DFT results

r²SCAN run on monoclinic VWCu2 in P2_1/m finished: cell volume per atom = 13.1 Å³/atom
r2SCAN+rVV10 run on Ag2MgSbS4 in I-4 finished: cell volume per atom = 24.2 Å³/atom
r2SCAN+rVV10 run on Na3ScCr2Te6 in C2/m finished: cell volume per atom = 26.8 Å³/atom
HSE run on MgLa2ZrO6 in R-3, +1.5% biaxial strain in the (0001) plane finished: cell volume per atom = 13.4 Å³/atom
r²SCAN run on orthorhombic Ti2Ru5B4 in Pbam finished: cell volume per atom = 11.1 Å³/atom
r²SCAN run on orthorhombic Ti5Bi in Cmmm finished: cell volume per atom = 18.6 Å³/atom
r²SCAN run on orthorhombic Rb2Bi3 in Immm finished: cell volume per atom = 42.2 Å³/atom
HSE12 run on tetragonal La6InAgZn4 in I4/mmm, +2.4% uniaxial strain along [001] finished: cell volume per atom = 28.2 Å³/atom